| formula | space group | system | theory | remark | result |
|---|---|---|---|---|---|
| Na$_{3}$Sc$_{2}$SbS$_{6}$ | C2/m | - | hybrid DFT (HSE06) | - | calculated lowest direct bandgap 2.92 eV; calculated E$_{gap}$ with SO coupling 2.56 eV; calculated lowest direct bandgap including spin-orbit interaction 2.91 eV |
| MnIn$_{12}$ | Im$\bar{3}$ | - | PBEsol+DMFT | - | maximum long-time d-shell magnetic moment in the paramagnetic phase 3.540 Bohr magnetons; maximum equal-time d-shell moment 3.681 Bohr magnetons |
| Ga$_{4}$SnS$_{7}$ | Pc | antisite gallium on the tin sublattice | r2SCAN with HSE06 band edges | further charges may be stable | ε(+1/-1) − E$_{v}$ 1.46 eV; E$_{c}$ − ε(+1/-1) 1.78 eV |
| Y6Rh2S | P21/c | - | DFT (r2SCAN) | - | Y-4d N(E$_{F}$) per eV per Y atom 1.01; Rh-4d N(E$_{F}$) per eV per Rh atom 0.33; S-3p N(E$_{F}$) per eV per S atom 0.067 |